| Formula | Space group | System | Functional | Remark | Result |
|---|---|---|---|---|---|
| Hf on Ga2AsP(001) | - | - | r2SCAN meta-GGA | - | interfacial energy σ -0.98 J/m² |
| SnSeHBr | R3m | - | DFT-LDA | without LO-TO splitting | highest-frequency Γ mode without LO–TO splitting 700 1/cm |
| FeCoPI | Pmm2 | two-dimensional crystal, 3-layer stack | rev-vdW-DF2 | - | energy of cleavage 0.62 J/m² |
| La6CoIn2C | R-3 | - | r2SCAN meta-GGA | - | volume-normalised absorption cross-section of a small spherical particle in water over 400–700 nm 16 μm²/μm³; volume-normalised absorption cross-section of a small spherical particle in water over 700–1350 nm 6.1 μm²/μm³ |
| orthorhombic NdScO3(100) covered by hexagonal Ti2GaC(0001) | - | - | r²SCAN+rVV10 | - | shortest nearest-neighbour distance across the interface 1.95 Å; interface dipole potential step ΔV 2.56 eV |
| CsTlSnS3 | P-1 | - | r²SCAN+rVV10 shifted to the HSE06 gap | - | long-wavelength refractive index 2.27; clamped-ion dielectric permittivity ε(∞) 5.16; refractive index at 589 nm 2.43; long-wavelength refractive-index anisotropy 0.171; Δn(589 nm) 0.219; constringence 9.4 |
| CsSn3As3 | Pnma | temperature: 900, bands: hse06, carriers: electrons, doping: 19 | strained cells' levels (r²SCAN, without spin-orbit coupling) | - | electron deformation potential 2.4 eV |
| Ca3AlP3 | Cmce | at 600 kelvin | r2SCAN meta-GGA | - | lattice component of thermal conductivity (κ_l) 1.6 W/mK; isotopically pure lattice thermal conductivity 1.6 W/mK; lattice thermal conductivity at a grain size of 100 nm 1.3 W/mK; phonon thermal diffusivity 0.95 mm²/s; C_V 1.72 MJ/(m³ K); mode-heat-capacity-weighted average anharmonic linewidth as a percentage of frequency 4.3 |
| ZnV4(PO4)6 | P-1 | - | r²SCAN+U | - | convex hull distance ΔE_hull 34 meV per atom; D_calc 3.47 g/cm^3 |
| BaPdAgZn | - | (11-20) surface slab, ca. 9 Å thick, outermost silver exchanged for gold | DFT (PBEsol) | - | calculated band gap 0.00 eV |
| YMo3B7 | Pnma | - | r2SCAN meta-GGA | - | CIE 1976 lightness 77; CIE 1976 a* coordinate 1; b* 1; chroma in the CIE L*a*b* colour space 2 |
| ScMoRh6 | P4/mmm | - | r2SCAN meta-GGA | - | EFG V_zz (Sc) 0.24 ×10²¹ V/m²; scandium electric field gradient (EFG) asymmetry parameter 0.00; magnitude of the Sc quadrupole coupling constant 1.27 MHz; highest nuclear quadrupole resonance frequency of scandium 0.273 MHz; EFG V_zz (Mo) 0.14 ×10²¹ V/m²; molybdenum electric field gradient (EFG) asymmetry parameter 0.00 |
| GaSiTe | R-3m | positive charge carriers (holes) | HSE06 + SOC | - | largest ratio of power factor to scattering time at room temperature 3.1 ×10¹⁰ W/(m K² s); largest ratio of power factor to scattering time at 600 K 8.5 ×10¹⁰ W/(m K² s); largest ratio of power factor to scattering time at 900 K 15 ×10¹⁰ W/(m K² s) |
| CaAuBi | F-43m | - | PBEsol + SOC | - | T_c (μ* = 0.10) 0.00 K; T_c (μ* = 0.16) 0.00 K |
| Pb3CdSe4 | Amm2 | P = 3 GPa | r²SCAN+rVV10 | - | lattice parameter along the a axis 8.612 Å; b 4.075 Å; length of lattice vector c 11.71 Å; D_calc 8.481 g/cm^3; mean nearest-neighbour (NN) spacing 2.787 Å; min. Se–1NN distance 2.660 Å |
| CoSF | P2/m | at 300 kelvin | r2SCAN meta-GGA | - | median speed of the phonons responsible for heat conduction along the hardest heat-flow direction 2.0 km s⁻¹; κ-weighted median phonon lifetime for transport along the least conductive direction 6.4 ps |
| Ag2MnV2Te6 | C2/m | - | r²SCAN+rVV10 | - | EFG V_zz (V) -0.83 ×10²¹ V/m²; vanadium electric field gradient (EFG) asymmetry parameter 0.31; magnitude of the V quadrupole coupling constant 1.04 MHz; highest nuclear quadrupole resonance frequency of vanadium 0.221 MHz |
| Ca2Fe2Ge2C | C2/m | (1 0 0) surface, terminated by a half-occupied layer of Ca over C and, on the other side, terminated by a half-occupied layer of Ca over Ge | r2SCAN meta-GGA | - | surface energy γ̄ (mean of top and bottom surfaces) 1.47 J/m²; azimuthally averaged mean surface stress (tensile > 0) 0.5 N/m |
| TaMnSi2 | Immm | - | r2SCAN meta-GGA | - | DOS(E_F) (with SOC) 0.37 per eV per atom; binding energy per atom relative to free atoms (SOC included) 5.46 eV atom⁻¹ |
| Hf3ZrO8 | P-4m2 | - | HSE06@PBE | - | calculated smallest direct gap 6.437 eV |
| La2YSb3 | Immm | - | r²SCAN+rVV10 | - | product of resistivity and electron mean free path along the least favourable axis 139 ×10⁻¹⁶ Ω m² |
| CaCu2O2 | I4_1/amd | at the lattice parameters of SrCu2O2 | r2SCAN meta-GGA | - | calculated smallest direct gap 1.813 eV |
| BaAu8Zn4 | I4/mmm | - | r2SCAN meta-GGA | - | interband ε_2 at 0.5 eV 91; interband ε_2 at 0.75 eV 85; interband ε_2 at 1 eV 61; interband ε_2 at 1.25 eV 40; interband ε_2 at 1.5 eV 26; interband ε_2 at 2 eV 15 |
| TiSeS | P2_1/m | - | r²SCAN+rVV10 | - | Ti 3d PDOS at E_F (states/eV/Ti atom) 0.16; Se 4p PDOS at E_F (states/eV/Se atom) 0.043; S 3p PDOS at E_F (states/eV/S atom) 0.031 |